Computed values

Crystal	Symmetry	Method	Result
TiO₂	Fd3̄m, cubic	GGA-PBE	volume of the conventional unit cell (24 atoms) 593.5 Å³
AlSiTe₃	P3̄1m, trigonal	rVV10	unit cell volume 299.2 Å³; number of atoms in the cell 10